## Cd$_{2}$Pb$_{4}$O$_{4}$Br$_{3}$Cl (P1)
HSE06 results
remark: doubtful: it includes the strain energy of another functional's geometry
energy of mixing from Pb2CdO2Cl2 and Pb2CdO2Br2 in the C2/m structure: 0.837 meV/atom